Simulation summary

Crystal & Space group & Theory & Result \\
\hline
CaCdIn4Se4S4 & F-43m & r²SCAN+rVV10 & unit-cell volume (Z = 4) 1431 Å³ \\
Sr2Sn(OH)8 & P21/c & r²SCAN+rVV10 & unit-cell volume (Z = 2) 366.3 Å³ \\
Ta2WNi2B & Cmcm & DFT (PBE) & unit-cell volume 315.1 Å³; number of atoms in the cell 24; volume per atom 13.13 Å³ \\
Cm5Nb2O12 & C2/m & r2SCAN meta-GGA & unit-cell volume (38 atoms) 552.9 Å³ \\
Ti2NbWCu2 & P4mm & DFT (PBEsol) & unit-cell volume (Z = 1) 88.11 Å³; volume per atom 14.69 Å³ \\
AuSn2In & P4/mmm & DFT-LDA & unit-cell volume (Z = 1) 89.69 Å³; volume per atom 22.42 Å³ \\
Cd3HgS2Se2 & P3m1 & DFT (PBEsol) & unit-cell volume 212.4 Å³; number of formula units Z 1 \\
FeAl2Si2 & C2/m & r2SCAN meta-GGA & unit-cell volume (20 atoms) 278.4 Å³ \\
GaAl3As3Sb & P3m1 & DFT (PBEsol) & unit-cell volume (8 atoms) 194.4 Å³; volume per atom 24.30 Å³ \\
Ge7Sn & Amm2 & r²SCAN+D3(BJ) & unit-cell volume 385.3 Å³; number of formula units Z 2 \\
AlTeF & P-1 & vdW-DF2 & unit-cell volume (Z = 2) 151.0 Å³; volume per atom 25.16 Å³ \\
α-Rh2As & - & r2SCAN meta-GGA & unit-cell volume (Z = 4) 184.3 Å³; volume per atom 15.36 Å³ \\
MnNbBr6 & P-31m & rev-vdW-DF2 & unit-cell volume 228.5 Å³; number of formula units Z 1 \\
Nb10FeBi4Sb & I422 & DFT (PBE) & unit-cell volume 632.0 Å³; number of atoms in the cell 32 \\
Rb2SrSe2O8 & R-3m & HSE06 hybrid DFT & unit-cell volume (hexagonal axes) 647.8 Å³; number of atoms in the cell 39 \\
SrSe4 & Cmmm & TM & unit-cell volume (Z = 2) 275.8 Å³; volume per atom 27.58 Å³ \\
RbHSe & P21/m & rev-vdW-DF2 & unit-cell volume (6 atoms) 171.7 Å³ \\
Li2TlAlSe2S2 & C2 & r²SCAN0 & unit-cell volume (16 atoms) 364.5 Å³ \\
Ca4N & P-3m1 & BEEF-vdW & unit-cell volume (5 atoms) 155.0 Å³ \\
Fe2(NH3)10OCl4·8NH3 & P-1 & r²SCAN+U+rVV10 & unit-cell volume (79 atoms) 706.3 Å³ \\
CsLiIrCl6 & P312 & DFT (PBEsol) & unit-cell volume (9 atoms) 263.9 Å³; volume per atom 29.33 Å³ \\
antifluorite Li2Se & - & PBE+D2 & unit-cell volume (12 atoms) 214.9 Å³ \\
SrNb & P-3m1 & r2SCAN meta-GGA & unit-cell volume 3155 Å³; number of formula units Z 40; volume per atom 39.44 Å³ \\
LaYbH2O4 & Pm & DFT (PBEsol) & unit-cell volume 91.94 Å³; number of formula units Z 1; volume per atom 11.49 Å³ \\
Li3Fe4NiO8 & C2/m & PBE+U & unit-cell volume (Z = 2) 302.4 Å³ \\
RbYP4O12 & P21/c & r2SCAN meta-GGA & unit-cell volume (Z = 4) 963.4 Å³ \\
Ru5Os3PdPt & R-3m & HSE06+D3 & unit-cell volume (hexagonal axes) 799.8 Å³; number of atoms in the cell 60 \\
Mg2SeS & Fmm2 & PET-MAD-S 1.6 (machine-learned potential) & unit-cell volume (32 atoms) 984.3 Å³ \\
GdTeCl & P4/nmm & SevenNet-l3i5 (machine-learned potential) & unit-cell volume (6 atoms) 159.0 Å³; volume per atom 26.51 Å³ \\
K2Zr2O5 & C2/m & MACE-MPA-0 (machine-learned potential) & unit-cell volume 346.8 Å³; number of atoms in the cell 18 \\
KNaNb2O6 & Cm & r2SCAN meta-GGA & unit-cell volume 254.2 Å³; number of atoms in the cell 20; volume per atom 12.71 Å³ \\
HfZrGe2O8 & Pm & DFT (PBE) & unit-cell volume (12 atoms) 224.3 Å³ \\